DFT results

| Formula | Symmetry | Theory | Energy above hull [meV/atom] | Cohesive energy [eV/atom] | States at Fermi level [per eV per atom] | Unenhanced Sommerfeld coefficient [mJ/(mol K²)] | Density [g/cm³] | Formation energy with spin-orbit coupling [eV/atom] |
|---|---|---|---|---|---|---|---|---|
| Yb3Pd4Ge4 | Immm | r²SCAN | 7 | 4.30 | 1.06 | 27.6 | 10.07 | -0.864 |